First-principles data

DFT (r2SCAN) predicts that MnFeB2 (Amm2) has a volume of the unit cell (8 atoms) of 66.40 Å³ and a volume per atom of 8.300 Å³.

PET-MAD-S 1.6 (machine-learned potential) predicts that Zr4Co3NiSi4 (Pm) has a volume of the unit cell of 176.4 Å³, a number of atoms in the cell of 12 and a volume per atom of 14.70 Å³.

DFT (r2SCAN) predicts that MgZr5In6 (C2/m) has a unit-cell volume (Z = 2) of 524.2 Å³.

r2SCAN+rVV10 predicts that fergusonite LaNbO4 (C2/c) has a unit cell volume (24 atoms) of 330.5 Å³.

DFT (r2SCAN) predicts that Sc2BiSe (R-3m) has a volume of the unit cell (hexagonal axes, Z = 3) of 282.6 Å³.

DFT (PBEsol) gives Ta3Nb3Pb2 (R32) a unit cell volume (hexagonal axes) of 448.6 Å³, a number of formula units Z of 3 and a volume per atom of 18.69 Å³.

HSE06+D3 gives Ba2Cu3O4Cl2 (I4/mmm) a volume of the conventional unit cell (22 atoms) of 403.3 Å³.

DFT (PBE) gives Ta6Cu5Al5Si2 (C2/m) a unit cell volume (36 atoms) of 519.8 Å³.